According to PBEsol, Ba3GeO (Imma) has a unit-cell volume of 594.7 Å³ and a number of atoms in the cell of 20.
According to GFN1-xTB (tight binding), ordered Ga0.75Al0.25As0.25P0.5Sb0.25 (No. 6) has a unit-cell volume of 189.8 Å³, a number of atoms in the cell of 8 and a volume per atom of 23.72 Å³.
At the PBEsol level, HgPb5Te6 (No. 12) shows a unit-cell volume of 777.9 Å³ and a number of atoms in the cell of 24.
According to PBE, CsLiMnP2 (No. 119) has a unit-cell volume (10 atoms) of 239.1 Å³.
According to MACE-MPA-0 (machine-learned potential), Sb2W (No. 140) has a unit-cell volume of 254.5 Å³ and a number of atoms in the cell of 12.
At the HSE12s level, NbMoSi4C6 (Pmm2) shows a unit-cell volume of 134.6 Å³ and a number of formula units Z of 1.
At the r2SCAN level, AlMnRu2 (No. 123) shows a unit-cell volume of 52.84 Å³ and a number of atoms in the cell of 4.
According to LDA, B2TaW (No. 38) has a unit-cell volume of 83.68 Å³, a number of formula units Z of 2 and a volume per atom of 10.46 Å³.
According to PBE, ordered Sn0.5Ge0.5Se2 (No. 82) has a unit-cell volume (12 atoms) of 384.3 Å³.
At the MACE-MPA-0 (machine-learned potential) level, BaLaO6RuSr (No. 146) shows a unit-cell volume (hexagonal axes) of 470.2 Å³ and a number of atoms in the cell of 30.
At the MACE-MPA-0 (machine-learned potential) level, CdPb2SSe2 (No. 107) shows a unit-cell volume of 325.6 Å³ and a number of atoms in the cell of 12.
At the PBEsol level, Al3Rh2 (No. 164) shows a unit-cell volume (Z = 1) of 75.93 Å³.
At the r2SCAN level, SrMgO2 (Pnma) shows a unit-cell volume (Z = 4) of 211.5 Å³.
At the GFN1-xTB (tight binding) level, InN shows a unit-cell volume (4 atoms) of 69.67 Å³.
At the r2SCAN level, CuRh2Se4 (No. 227) shows a unit-cell volume (Z = 8) of 1094 Å³.
According to optPBE-vdW, Sb2SnZn (No. 122) has a unit-cell volume (16 atoms) of 531.0 Å³.
At the r2SCAN level, NbO11Ta3Tl2 (No. 15) shows a unit-cell volume of 864.3 Å³, a number of formula units Z of 4 and a volume per atom of 12.71 Å³.
According to Stillinger-Weber (force field), HgS5SeZn5 (No. 156) has a unit-cell volume (12 atoms) of 254.2 Å³.
At the PET-OMat-S+D3(BJ) (machine-learned potential) level, Hf3S5Se (No. 146) shows a unit-cell volume (hexagonal axes, 27 atoms) of 596.2 Å³.
At the PBEsol level, NW (No. 186) shows a unit-cell volume of 46.38 Å³, a number of atoms in the cell of 4 and a volume per atom of 11.59 Å³.
According to r2SCAN, Pd6SbSn (No. 123) has a unit-cell volume (8 atoms) of 129.1 Å³ and a volume per atom of 16.14 Å³.
According to LDA, MgS5SeZn5 (No. 156) has a unit-cell volume (12 atoms) of 240.3 Å³ and a volume per atom of 20.03 Å³.
At the HSE06 level, AlNi2Pt3 (No. 65) (remark: doubtful) shows a unit-cell volume (Z = 4) of 329.8 Å³ and a volume per atom of 13.74 Å³.
According to r2SCAN, LaSn2Sr (No. 26) has a unit-cell volume of 265.4 Å³ and a number of formula units Z of 2.